Simulation summary

## Cr2O8Rb2Sr [R-3m, no. 166]
DFT (r2SCAN) results
cell volume per atom: 15.9 Å³ per atom

## BrCdHgSb [Pmma, no. 51]
r2SCAN+D4 results
density: 6.12 g/cm³
ΔE vs. competing phases: 31 meV/atom

## As3Cl2CsO4 [P1, no. 1]
r2SCANh results
calculated band gap: 4.67 eV

## PbC2O4 [P42/mnm]
r2SCAN+rVV10 results
density: 4.93 g/cm³
ΔE vs. competing phases: 139 meV/atom
cohesive energy: 5.52 eV per atom